Computed values

Crystal & Space group & Theory & Remark & Result \\
\hline
TiPt₃Rb₂I₆Cl₆ & P1̄ & r2SCAN meta-GGA & - & conventional cell volume (Z = 1) 593.5 Å³ \\
potassium scandium double tungstate & P2/c & r2SCAN meta-GGA & - & conventional cell volume (Z = 2) 318.7 Å³ \\
Zn₂CdPBr₃ & Pm & DFT (PBEsol) & - & conventional cell volume (Z = 1) 189.8 Å³ \\
AlIn₂P₂As & P3̄m1 & optB86b-vdW & - & conventional cell volume (Z = 1) 120.5 Å³ \\
Pb₂SrF₆ & Immm & DFT-LDA & - & conventional cell volume (18 atoms) 291.0 Å³ \\
Ag4Au2TaNbS8 & P-4m2 & r2SCAN meta-GGA & - & conventional cell volume (16 atoms) 436.1 Å³; volume per atom 27.25 Å³ \\
NaLiSb2Se4 & Cm & DFT (PBEsol) & - & conventional cell volume 388.8 Å³; number of formula units Z 2 \\
AlCuAg & R3m & PET-MAD-S 1.6 (machine-learned potential) & - & conventional cell volume (hexagonal axes) 132.5 Å³; number of atoms in the cell 9 \\
Hf₂BiKO₆ & P4/mmm & DFT (PBE) & - & conventional cell volume (Z = 1) 140.2 Å³; volume per atom 14.02 Å³ \\
MoVGaO₇ & P1̄ & r²SCAN+U & - & conventional cell volume (Z = 2) 279.2 Å³ \\
Zn₂Fe₅Si & Cmmm & PET-OMat-S (machine-learned potential) & not the ground state & conventional cell volume 192.0 Å³; number of formula units Z 2 \\
RuLaAsN & P4/nmm & r2SCAN meta-GGA & - & conventional cell volume (8 atoms) 138.4 Å³ \\
RuFeRb₂O₆ & R3m & HSE06 hybrid DFT & - & conventional cell volume (hexagonal axes, 30 atoms) 445.1 Å³; volume per atom 14.84 Å³ \\
InAg₄La & F4̄3m & DFT-LDA & - & conventional cell volume 479.4 Å³; number of formula units Z 4 \\
Be₃Pd & Pm3̄n & r2SCAN meta-GGA & - & conventional cell volume (8 atoms) 80.40 Å³; volume per atom 10.05 Å³ \\
CdCu3S4 & Amm2 & PW91 & - & conventional cell volume 331.0 Å³; number of atoms in the cell 16 \\